{"formula": "tetragonal Cs₂CaF₄", "sg": "I4/mmm, tetragonal", "xc": "r2SCAN", "volume of the unit cell [Å³]": 299.5, "number of formula units Z": 2, "volume per atom [Å³]": 21.39}
{"formula": "cubic YGe₂TaO₆", "sg": "Fm3̄m, cubic", "xc": "PBEsol", "volume of the unit cell (Z = 4) [Å³]": 558.3}
{"formula": "monoclinic BiSbS₂O₆F₂", "sg": "Pm, monoclinic", "xc": "HSE06", "volume of the unit cell [Å³]": 212.4, "number of formula units Z": 1}
{"formula": "cubic VSi", "sg": "Fm3̄m, cubic", "xc": "PBE", "volume of the unit cell (8 atoms) [Å³]": 116.6}